[HSE06] NaTl3Be2Cl8 [P-3m1]: calculated band gap = 5.29 eV
[r2SCAN] ScZrIr [Pnma]: interband ε2 (3 eV) = 14, interband ε2 (5 eV) = 12
[r²SCAN+U] Sr6Co5O15 [C2]: mean electron mass = 35.00 m_e
[r²SCAN+U] Rb2USCl5 [I4mm]: net moment = 0.00 μB/atom
[r2SCAN] Mn3Pt [P-4m2], T = 600 K: frequency below which heat is carried (50%) = 76 cm-1, frequency below which heat is carried (90%) = 195 cm-1
[HSE06] CsRbAs [Pmma]: sizes of the largest moments within atomic spheres (As) = 0.15 μB
[r²SCAN+U] Ce3(BO3)2Cl3 [P6_3/m]: rms displacement at 298 K (Cl, c) = 0.127 Å, rms displacement at 298 K (Cl, perpendicular to c) = 0.107 Å
[HSE06] InGaZnO4 [P2/m], Sn(Ga)–Sn(In) pair, alloy with ordered site occupancy: binding energy (positive if they attract) (Fermi level at the valence band's top) = -0.34 eV, binding energy (positive if they attract) (Fermi level at mid-gap) = -0.34 eV, binding energy (positive if they attract) (Fermi level at the conduction band's bottom) = -0.34 eV, binding energy (positive if they attract) (between neutral defects) = -0.34 eV
[HSE06] (001) metavariscite AlPO4·2H2O surface, outermost layer half a plane of H, subsurface O, from the bulk band edges: surface electron affinity = 1.43 eV
[B3LYP] T′-Nd2CuO4 [I4/mmm]: energy of formation = -2.82 eV/atom
[r²SCAN with HSE06 band edges] ZnO [F-43m], Al(Zn) center, Δμ at the growth limit of lowest defect ΔH_f (remark: further charges may be stable): formation energy with Fermi level at valence band top (charge +1) = -2.23 eV
[r2SCAN] ErHPo [P-6m2]: nearest neighbours (Er–H) = 2.32 Å, nearest neighbours (Er–Po) = 3.17 Å
[vdW-DF2] Sn4As7N [R3]: volume = 27.6 Å³/atom
[r²SCAN+rVV10] GdSc23PTe12S23 [Pm]: energy of formation = -1.89 eV/atom
[rev-vdW-DF2] Hg3GeO4 [P1], +1.5% biaxial strain in (100), no Poisson relaxation: energy relative to the unstrained cell = 3.851 meV/atom, mean in-plane stress, positive in tension = 2.504 GPa
[r2SCAN] Ra3Re2O9 [R-3m]: magnetisation = 0.11 T, spin polarisation at Fermi level = 86 %
[PBEsol] CsMgF3 [Pm-3m], initialized in the P4/mbm phase: energy of formation = -3.21 eV/atom
[r2SCAN] Ti5CrFe4 [P4/mmm]: elastic constant (C11) = 379 GPa, elastic constant (C12) = 86.6 GPa, elastic constant (C13) = 94.6 GPa, elastic constant (C33) = 344 GPa, elastic constant (C44) = 88.4 GPa, elastic constant (C66) = 82.8 GPa
[r2SCAN] 4H-SiC [P6_3mc], Zr(i) diffusion, q = +4: migration barrier (within the (0 0 1) plane) = 1.76 eV, upper bound on the migration barrier (in all three dimensions) = 3.13 eV
[r²SCAN+U+rVV10] Cr3SeI4Cl3 [P3m1]: calculated least direct gap = 1.26 eV, calculated band gap with spin-orbit coupling = 0.85 eV
[r²SCAN+U+rVV10 shifted to the HSE06 gap] Ba2FeCl6 [P2_1/c]: onset of direct absorption at 1 per μm = 4.80 eV, calculated onset above band gap = 0.84 eV, onset of direct absorption at 10 per μm = 5.83 eV, direct absorption at 589 nm = 0.00 per μm, efficiency of an ideal solar cell 0.5 μm thick by direct absorption = 0.0 %
[r2SCAN] LiFeAs [P4/nmm]: density = 4.84 g/cm³, energy above competing phases = -11 meV/atom, cohesive energy = 3.53 eV/atom, states at Fermi level = 0.08 per eV per atom
[diffusion Monte Carlo on cohesion (with LDA's fixed nodes)] rock-salt SrS [Fm-3m]: cohesive energy by diffusion Monte Carlo = 4.78 eV per atom; vs observed: cohesive energy 910 kJ/mol (heats of formation)
[r2SCAN] La3Pd4Au2 [C2/m]: elastic constant (C46) = 8.1 GPa